Simulation summary

Compound, Symmetry, System, Method, Remark, Result
orthorhombic LiGe2N3, "Cmc21, #36", -, r²SCAN, -, lattice thermal conductivity in its best direction at 300 K by the Boltzmann equation in r2SCAN 61.84 W/(m K)
orthorhombic SrCaSi, "Pnma, #62", native Ca interstitial (Ca_i), r2SCAN with HSE06 band edges, -, transition level above valence band (+2/+1) 0.83 eV; transition level below conduction band (+2/+1) 0.03 eV; transition level above valence band (+1/0) 0.85 eV; transition level below conduction band (+1/0) 0.01 eV
amorphous (Ta2O5)0.818(PbO)0.182, -, -, r2SCAN+rVV10, a learned potential made the glass; this method failed its lab check; its conductivities tend to be low, Allen-Feldman thermal conductivity (600 K) 0.727 W/(m K)
cubic Laves phase LuIr2, -, -, rVV10, -, formation energy -0.8 eV/atom
rhombohedral BaCN2, "R-3m, #166", -, r²SCAN, -, nearest neighbours (C–N) 1.23 Å; nearest neighbours (Ba–N) 2.81 Å
monoclinic CsRbNa2Cl4, "P2/m, #10", -, r2SCAN+rVV10 shifted to the HSE06 gap, -, refractive index at 589 nm (along b) 1.61; refractive index at 589 nm (along a) 1.61; refractive index at 589 nm (perpendicular to the ab plane) 1.62
pseudowollastonite (CaSiO3), C2/c, "Li on Ca's site, site 4e at 0 0.66 0.25", r2SCAN with HSE06 band edges, further charges may be stable, unpaired electrons (charge 0) 1; unpaired electrons (charge -1) 0.00
tetragonal Tl2CuBr4, "P4/mmm, #123", -, r2SCAN+rVV10 shifted to the HSE06 gap, -, calculated onset above band gap 0.14 eV; onset of direct absorption at 10 per μm 1.88 eV; efficiency of an ideal solar cell 0.5 μm thick by direct absorption 22.8 %
monoclinic La2PtAu2, "C2/m, #12", -, r²SCAN, -, reflectance (450 nm) 37 %; reflectance (550 nm) 42 %; reflectance (633 nm) 48 %; reflectance (650 nm) 50 %
pyrite-type FeSe2, -, Se-site P (P_Se), r2SCAN with HSE06 band edges, -, transition level above valence band (0/-1) 1.49 eV; transition level below conduction band (0/-1) 0.09 eV
monoclinic Na3Mn2SbO6, "C2/m, #12", -, PBEsol, -, formation energy -1.6 eV/atom
cubic Tl6VBr8, "Fm-3m, #225", -, HSE06, -, calculated band gap 2.3 eV
TlSn2Cl5, I4/mcm, -, r2SCAN+rVV10, -, energy above hull 0.0 meV/atom; cohesive energy 3.22 eV/atom; density 4.73 g/cm³; formation energy with spin-orbit coupling -1.208 eV/atom
monoclinic Sc2VTe5, "C2/m, #12", -, HSE06+D3, -, formation energy -1.1 eV/atom
orthorhombic Pt6Cu5Au, "Immm, #71", -, r²SCAN, -, resistivity times mean free path along worst axis 9.94 ×10⁻¹⁶ Ω m²
monoclinic CsTlAgBr3, "P21/m, #11", -, r2SCAN+rVV10, -, field gradient Vzz (Cs) -6.83 ×10²¹ V/m²; field gradient's asymmetry (Cs) 0.77; quadrupole coupling size (Cs) 0.567 MHz; highest NQR line (Cs) 0.114 MHz; field gradient Vzz (Tl) 8.19 ×10²¹ V/m²; field gradient's asymmetry (Tl) 0.29
rhombohedral Li2HfWO6, "R3, #146", -, r²SCAN, -, shear modulus 87 GPa; Young's modulus 213 GPa
monoclinic Li2ScPuTe4, "P2/m, #10", -, HSE06, -, calculated least direct gap 1.31 eV
tetragonal Ca2NiPd3Sb4, "P-4m2, #115", -, r²SCAN, -, interband ε2 (0.5 eV) 98; interband ε2 (0.75 eV) 41; interband ε2 (1 eV) 29; interband ε2 (1.25 eV) 18; interband ε2 (1.5 eV) 12; interband ε2 (2 eV) 7.3
rhombohedral Ag3Bi3AlS8, "R-3m, #166", -, r²SCAN, -, calculated band gap 0.0 eV
rhombohedral InAl2, "R-3m, #166", -, PBEsol, -, bulk modulus 51 GPa
Ti6FeRu, I4/mmm, 99Ru Mössbauer spectrum, r²SCAN, -, isomer shift against Ru metal (Ru) 0.21 mm/s; quadrupole coupling (Ru) -0.09 mm/s; field gradient Vzz (Ru) -1.21 ×10²¹ V/m²; field gradient's asymmetry (Ru) 0.16
wurtzite-stannite Cu2ZnSiS4, -, electron carriers, HSE06 with spin–orbit coupling, -, Seebeck coefficient at 600 K (doping 1e+18 per cm³) -431 μV/K; Seebeck coefficient at 600 K (doping 1e+19 per cm³) -244 μV/K; Seebeck coefficient at 600 K (doping 1e+20 per cm³) -129 μV/K; Seebeck coefficient at 600 K (doping 1e+21 per cm³) -81 μV/K
triclinic In4Ga4SSe7, "P1, #1", "neutral S antisite on the Se site (S_Se) (site 1 of 7), 32-atom cell, from the pure elements", LDA, doubtful: it includes the strain energy of another functional's geometry, formation energy -0.2 eV
orthorhombic CoPdB, "Fdd2, #43", -, r2SCAN with spin–orbit coupling, -, "orbital moments (spins along a, Co) 0.025 μB; orbital moments (spins along a, Pd) 0.001 μB; orbital moments (spins along b, Pd) 0.004 μB"
tetragonal MnCuAl2, "P4/mmm, #123", -, PET-OMat-S (machine-learned potential), doubtful: it relaxed to a cell whose proportions differ from the given one's by over 8%, lowest optical phonon at the zone centre (negative if imaginary) 166.0 cm⁻¹
orthorhombic Ba2Ge, "Pnma, #62", native Ge interstitial (Ge_i), r2SCAN with HSE06 band edges, further charges may be stable, transition level above valence band (+1/0) 0.08 eV; transition level below conduction band (+1/0) 0.24 eV; transition level above valence band (0/-1) 0.24 eV; transition level below conduction band (0/-1) 0.07 eV
monoclinic InRuO4, "P21/c, #14", (21-1) slab, r²SCAN, -, surface energy 1.4 J/m2
orthorhombic HfZrTi2Ir2, "Pmma, #51", 2 + 2 superlattice, PET-OMat-S (machine-learned potential), -, formation energy -0.8 eV/atom
MgCuGaSn3As6, P21, -, r2SCAN+rVV10, -, volume 26 Å³/atom
monoclinic LaVOTe2, "C2/m, #12", -, r²SCAN, -, density 6.64 g/cm³
CdBeZn2S4, P3m1, +2.25% shear strain between [1-100] and [0001], r²SCAN, -, calculated smallest direct gap 2.333 eV